Simulation summary

Be2Sn2As3P (C2); r²SCAN; peak electromechanical coupling k² of the shear thickness mode: 0.1 %; highest transverse thin-film piezoelectric coefficient e31,f: 0.10 C m⁻²; highest figure of merit for piezoelectric energy harvesting: 0.1 GPa
GaLiO4Si (Pna21, no. 33); r²SCAN; peak electromechanical coupling k² of the shear thickness mode: 6.4 %; highest transverse thin-film piezoelectric coefficient e31,f: 0.41 C m⁻²; highest figure of merit for piezoelectric energy harvesting: 3.5 GPa
AlO6SbV (P42nm, no. 102); r2SCAN+U and HSE06; peak electromechanical coupling k² of the shear thickness mode: 0.1 %; highest transverse thin-film piezoelectric coefficient e31,f: 0.29 C m⁻²; highest figure of merit for piezoelectric energy harvesting: 0.46 GPa
wurtzite BN; r²SCAN; peak electromechanical coupling k² of the shear thickness mode: 1.5 %; highest transverse thin-film piezoelectric coefficient e31,f: 0.73 C m⁻²; highest figure of merit for piezoelectric energy harvesting: 8.9 GPa
As2P (Cm, no. 8); r2SCAN+rVV10 and r2SCAN; peak electromechanical coupling k² of the shear thickness mode: 0.7 %; highest transverse thin-film piezoelectric coefficient e31,f: 0.24 C m⁻²; highest figure of merit for piezoelectric energy harvesting: 0.5 GPa
MgNbO6Ta (P21212, no. 18); r²SCAN; peak electromechanical coupling k² of the shear thickness mode: 0.0 %; highest transverse thin-film piezoelectric coefficient e31,f: 0.04 C m⁻²; highest figure of merit for piezoelectric energy harvesting: 0.01 GPa
Ti2V2O7 (P1); r2SCAN+U and HSE06; peak electromechanical coupling k² of the shear thickness mode: 2.6 %; highest transverse thin-film piezoelectric coefficient e31,f: 0.74 C m⁻²; highest figure of merit for piezoelectric energy harvesting: 4.5 GPa
Bi2CuO4 (I4cm, no. 108); r2SCAN and HSE06; peak electromechanical coupling k² of the shear thickness mode: 9.1 %; highest transverse thin-film piezoelectric coefficient e31,f: 0.83 C m⁻²; highest figure of merit for piezoelectric energy harvesting: 5.2 GPa
CdMgTe2 (P-4m2, no. 115); r2SCAN+rVV10 and r2SCAN; peak electromechanical coupling k² of the shear thickness mode: 1.1 %; highest transverse thin-film piezoelectric coefficient e31,f: 0.14 C m⁻²; highest figure of merit for piezoelectric energy harvesting: 0.2 GPa
MgS2Zn (Cm, no. 8); r²SCAN; peak electromechanical coupling k² of the shear thickness mode: 3.9 %; highest transverse thin-film piezoelectric coefficient e31,f: 0.40 C m⁻²; highest figure of merit for piezoelectric energy harvesting: 2.2 GPa
CdN2Si (I-42d, no. 122); r²SCAN; peak electromechanical coupling k² of the shear thickness mode: 2.7 %; highest transverse thin-film piezoelectric coefficient e31,f: 0.60 C m⁻²; highest figure of merit for piezoelectric energy harvesting: 3.8 GPa
CaN2SrZn (I4mm, no. 107); r²SCAN; peak electromechanical coupling k² of the shear thickness mode: 1.3 %; highest transverse thin-film piezoelectric coefficient e31,f: 0.49 C m⁻²; highest figure of merit for piezoelectric energy harvesting: 1.8 GPa